{"formula": "CsKS", "sg": "P4/nmm, no. 129", "xc": "WC", "conduction-band effective mass [m₀]": 0.30}
{"formula": "Hf2Hg", "sg": "I4/mmm, no. 139", "xc": "r²SCAN", "total DOS at the Fermi energy calculated with SOC [per eV per atom]": 0.68}
{"formula": "BaMg2Ir2", "sg": "I4/mmm", "xc": "r²SCAN", "real dielectric function ε_1(633 nm)": 8.7, "imaginary part of the dielectric function at 633 nm": 24}
{"formula": "Sr2NiGe", "sg": "R3m, no. 160", "xc": "OFR2", "ΔE_f [eV per atom]": -0.4}